First-principles data

| crystal | space group | theory | volume [Å³ per atom] |
|---|---|---|---|
| Tl2MgS2 | Ibam | r²SCAN+rVV10 | 26.7 |